Task: estimate the r2SCAN+rVV10 result for MgInAlSe4 (I-4, No. 82).
Answer: lattice vibrational entropy at 50 K 36.4 J/(mol K), lattice vibrational entropy at 100 K 92.4 J/(mol K), lattice vibrational entropy at 200 K 182.0 J/(mol K), lattice vibrational entropy at 298 K 243.6 J/(mol K), lattice vibrational entropy at 600 K 360.5 J/(mol K) and lattice vibrational entropy at 1000 K 448.7 J/(mol K)

Task: estimate the DFT-r2SCAN result for CaPtGeO6 (P-31c).
Answer: constant-volume heat capacity at 50 K 21.6 J/(mol K), constant-volume heat capacity at 100 K 63.9 J/(mol K), constant-volume heat capacity at 200 K 129.6 J/(mol K), constant-volume heat capacity at 298 K 167.4 J/(mol K), constant-volume heat capacity at 600 K 207.0 J/(mol K) and constant-volume heat capacity at 1000 K 217.8 J/(mol K)

Task: estimate the DFT-r2SCAN result for Nb14FePt (P4/mmm, No. 123).
Answer: energy above the convex hull 29 meV/atom, cohesive energy 6.38 eV atom⁻¹, total density of states (TDOS) at E_F 0.74 per eV per atom, band value of the electronic specific heat coefficient 28.0 mJ/(mol K²), D_calc 9.28 g cm⁻³ and ΔE_f with SOC -0.102 eV atom⁻¹

Task: estimate the r2SCAN+rVV10 result for KAgHgBr5 (C2/c, No. 15).
Answer: energy above the convex hull 57 meV/atom, cohesive energy 2.31 eV atom⁻¹, total density of states (TDOS) at E_F 0.23 per eV per atom, band value of the electronic specific heat coefficient 4.32 mJ/(mol K²), D_calc 4.80 g cm⁻³ and ΔE_f with SOC -0.778 eV atom⁻¹

Task: estimate the DFT-r2SCAN result for Pd3Pt2Sn2 (C2/m, No. 12).
Answer: energy above the convex hull 77 meV/atom, cohesive energy 4.73 eV atom⁻¹, total density of states (TDOS) at E_F 0.37 per eV per atom, band value of the electronic specific heat coefficient 6.02 mJ/(mol K²), D_calc 13.43 g cm⁻³ and ΔE_f with SOC -0.396 eV atom⁻¹

Task: estimate the DFT-r2SCAN result for CaAgAl6 (P4/mmm, No. 123).
Answer: energy above the convex hull 40 meV/atom, cohesive energy 3.46 eV atom⁻¹, total density of states (TDOS) at E_F 0.17 per eV per atom, band value of the electronic specific heat coefficient 3.20 mJ/(mol K²) and D_calc 3.24 g cm⁻³

Task: estimate the PBEsol+DMFT at 600 K with a fixed double counting result for Th3AuC (Cmcm, No. 63).
Answer: magnetic-ion character at the poorer band edge in DMFT, set to 0 if gapless or if a wide band determines the gap 0.00 % and electronic heat capacity coefficient by DMFT 9.40 mJ/(mol K²)

Task: estimate the DFT-r2SCAN result for Ba6In2O (Fm-3m).
Answer: energy above the convex hull 57 meV/atom, cohesive energy 3.08 eV atom⁻¹, total density of states (TDOS) at E_F 1.02 per eV per atom, band value of the electronic specific heat coefficient 21.51 mJ/(mol K²) and D_calc 5.01 g cm⁻³

Q: What does r2SCAN, quasi-harmonic to first order, at constant pressure, with the electrons' part, if any give for AlVO4 (P-1)?
A: The r2SCAN isobaric heat capacity at room temperature is 102.0 J/(mol K).

Q: What does DFT-r2SCAN give for Y2PtAgGa4 (Amm2, No. 38)?
A: The energy above the convex hull is 39 meV/atom, the cohesive energy is 4.28 eV atom⁻¹, the total density of states (TDOS) at E_F is 0.26 per eV per atom, the band value of the electronic specific heat coefficient is 4.96 mJ/(mol K²), the D_calc is 8.45 g cm⁻³ and the ΔE_f with SOC is -0.755 eV atom⁻¹.

Task: estimate the PBEsol+DMFT result for RhNiAs (F-43m, No. 216).
Answer: coefficient of the T-linear term in the electronic heat capacity 5.094 mJ/(mol K²)

Task: estimate the DFT-r2SCAN result for CaFe4P12 (Im-3, No. 204).
Answer: energy above the convex hull 30 meV/atom, cohesive energy 4.08 eV atom⁻¹, total density of states (TDOS) at E_F 0.43 per eV per atom, band value of the electronic specific heat coefficient 17.2 mJ/(mol K²) and D_calc 4.48 g cm⁻³